DFT results

Li₂PtAl₂ (P-3m1, trigonal)
functional: r2SCAN meta-GGA
unit cell volume (5 atoms): 90.45 Å³

Sc2SnS4 (Pnma)
functional: r2SCAN meta-GGA
unit cell volume: 604.2 Å³
number of formula units Z: 4

Nb₂Os (P-3m1, trigonal)
functional: r2SCAN meta-GGA
unit cell volume (6 atoms): 98.89 Å³
volume per atom: 16.48 Å³

NiTi₂O₅ (Cmcm, orthorhombic)
functional: r2SCAN meta-GGA
unit cell volume: 359.1 Å³
number of atoms in the cell: 32